First-principles data

crystal	functional	remark	result
P21/c Pd7Se2(001) on Fm-3m Au(110), fit 4	r²SCAN+rVV10	-	work per unit area to separate the interface into two free surfaces 2.56 J m-2; shortest interfacial contact distance 2.59 angstrom; work function of Pd₇Se₂ minus that of Au -0.292 eV
CuAlSe₂(110) (I4̄2d) covered by AlInP₂(100) (P4̄m2) [zincblende (110)]	r²SCAN+rVV10	-	reversible work per unit area to separate the interface into two free surfaces 1.68 J m-2; shortest interfacial contact distance 2.21 angstrom; interface dipole 0.05 eV
CuGaSe₂(110) (I4̄2d) covered by BaTiO₃(110) (P4mm)	r²SCAN+rVV10	-	work per unit area to separate the interface into two free surfaces 1.06 J m-2; shortest interfacial contact distance 1.89 angstrom; interface dipole -1.50 eV
HfO₂(100) (Pca2₁) covered by KBr(100) (Fm3̄m)	r²SCAN+rVV10	-	work per unit area to separate the interface into two free surfaces 0.372 J m-2; shortest interfacial contact distance 2.75 angstrom; interface dipole -1.31 eV
Pt(111) on top of corundum-type Ga₂O₃(011̄2)	r²SCAN+rVV10	this method failed a lab check: a work of adhesion's change between two substrates	reversible work per unit area to separate the interface into two free surfaces 1.62 J m-2; adhesion energy Wad (capped at twice the metal's surface energy) 1.62 J m-2; θc 103 degrees
RuTe₂(100) (Pa3̄) covered by Mg₂NF(001) (I4₁/amd)	r²SCAN+rVV10	-	work per unit area to separate the interface into two free surfaces 0.43 J m-2; shortest interfacial contact distance 3.01 angstrom; interface dipole -0.91 eV
Mo₅Si₃(110) (I4/mcm) covered by Mo₂B(211) (I4/mcm)	r²SCAN+rVV10	-	work per unit area to separate the interface into two free surfaces 4.78 J m-2; shortest interfacial contact distance 2.12 angstrom; work function of Mo₂B minus that of Mo₅Si₃ 0.21 eV
YSF(0001) (P6₃/mmc) covered by CdBr₂(0001) (P6₃mc) [4H polytype]	r²SCAN+rVV10	-	work per unit area to separate the interface into two free surfaces 0.204 J m-2; shortest interfacial contact distance 3.18 angstrom; interface dipole -0.831 eV
P-3m1 La2O3(0001) on P63mc CdSe(11-20)	r²SCAN+rVV10	-	work per unit area to separate the interface into two free surfaces 0.59 J m-2; shortest interfacial contact distance 2.24 angstrom; interface dipole -0.89 eV
CdBr₂(0001) (P6₃mc) [4H polytype] covered by MoSe₂(0001) (P6₃/mmc)	r²SCAN+rVV10	-	work per unit area to separate the interface into two free surfaces 0.223 J m-2; shortest interfacial contact distance 3.62 angstrom; interface dipole 0.0553 eV
FeNi₃(111) (Pm3̄m) covered by Zr(0001) (P6₃/mmc)	r²SCAN+rVV10	-	work per unit area to separate the interface into two free surfaces 4.51 J m-2; shortest interfacial contact distance 2.45 angstrom; work function of Zr minus that of FeNi₃ -0.75 eV
Pnma Mg2SiO4(010) on R-3c AlF3(01-12)	r²SCAN+rVV10	-	work per unit area to separate the interface into two free surfaces 2.17 J m-2; shortest interfacial contact distance 1.81 angstrom; interface dipole -2.58 eV
Fd-3m PrMg2(111) on I4/m CsAgO(100)	r²SCAN+rVV10	this method failed a lab check: work of separation	work per unit area to separate the interface into two free surfaces 1.83 J m-2
BP(110) (F4̄3m) covered by Ca₂Ge(100) (Pnma)	r²SCAN+rVV10	-	work per unit area to separate the interface into two free surfaces 1.04 J m-2; shortest interfacial contact distance 2.80 angstrom; interface dipole -2.53 eV
SrBi₂O₄(100) (C2/m) covered by LaOCl(001) (P4/nmm)	r²SCAN+rVV10	-	work per unit area to separate the interface into two free surfaces 0.23 J m-2; shortest interfacial contact distance 3.49 angstrom; interface dipole 0.24 eV
Sr₂PdO₃(001) (Immm) covered by NiGe(101) (Pnma)	r²SCAN+rVV10	this method failed a lab check: work of separation	work per unit area to separate the interface into two free surfaces 1.23 J m-2